NiPd<sub>3</sub>Si<sub>4</sub> [P2<sub>1</sub>/m, No. 11] / r2SCAN meta-GGA / heat capacity C<sub>v</sub> at 50 K: 37.6 J/(mol K) / heat capacity C<sub>v</sub> at 100 K: 99.2 J/(mol K) / heat capacity C<sub>v</sub> at 200 K: 160.0 J/(mol K) / heat capacity C<sub>v</sub> at 298 K: 180.0 J/(mol K) / heat capacity C<sub>v</sub> at 600 K: 194.4 J/(mol K) / heat capacity C<sub>v</sub> at 1000 K: 197.6 J/(mol K)
BaRuCl<sub>6</sub> [C2/c, No. 15] / r2SCAN+rVV10 / heat capacity C<sub>v</sub> at 50 K: 64.8 J/(mol K) / heat capacity C<sub>v</sub> at 100 K: 124.0 J/(mol K) / heat capacity C<sub>v</sub> at 200 K: 171.2 J/(mol K) / heat capacity C<sub>v</sub> at 298 K: 185.6 J/(mol K) / heat capacity C<sub>v</sub> at 600 K: 196.0 J/(mol K) / heat capacity C<sub>v</sub> at 1000 K: 198.4 J/(mol K)
T′-type La<sub>3</sub>Ni<sub>2</sub>O<sub>6</sub> / r2SCAN+U / heat capacity C<sub>v</sub> at 50 K: 42 J/(mol K) / heat capacity C<sub>v</sub> at 100 K: 113 J/(mol K) / heat capacity C<sub>v</sub> at 200 K: 199 J/(mol K) / heat capacity C<sub>v</sub> at 298 K: 234 J/(mol K) / heat capacity C<sub>v</sub> at 600 K: 263 J/(mol K) / heat capacity C<sub>v</sub> at 1000 K: 271 J/(mol K)
BaP<sub>3</sub> [C2/m, No. 12] / r2SCAN+rVV10 / heat capacity C<sub>v</sub> at 50 K: 26.8 J/(mol K) / heat capacity C<sub>v</sub> at 100 K: 51.6 J/(mol K) / heat capacity C<sub>v</sub> at 200 K: 77.6 J/(mol K) / heat capacity C<sub>v</sub> at 298 K: 88.0 J/(mol K) / heat capacity C<sub>v</sub> at 600 K: 96.4 J/(mol K) / heat capacity C<sub>v</sub> at 1000 K: 98.4 J/(mol K)